Simulation summary

[r2SCAN with HSE06 band edges] α-KHF2 [I4/mcm], Na on K's site: ZPL energy for electron capture by the +1 charge state = 6.64 eV, relaxation energy for electron capture in charge state +1 = 3.53 eV, ⟨ħω⟩ (e⁻ capture, initial q = +1) = 70 meV, lower-bound estimate of the Huang–Rhys parameter S for electron trapping in charge state +1 = 50.7, classical electron capture barrier for charge state +1 = 0.69 eV, peak emission energy Eem for electron capture at charge +1 (if radiative) = 3.11 eV